Calculations on MnSnNi6 (P4/mmm) with PBEsol yield a unit-cell volume (Z = 2) of 185.8 Å³.
With r²SCAN, we obtain for Br2 I4 Rb2 Ta1 (I4/mmm, no. 139) a unit-cell volume of 711.6 Å³ and a number of atoms in the cell of 18.
Calculations on As1 Ba2 P1 Sc2 (Imma, no. 74) with PET-OMAD-S (machine-learned potential) yield a cell volume V (24 atoms) of 768.1 Å³.
Calculations on Bi2 O2 Te1 (I4/mmm, no. 139) with LAK yield a unit cell volume (10 atoms) of 214.5 Å³ and a volume per atom of 21.45 Å³.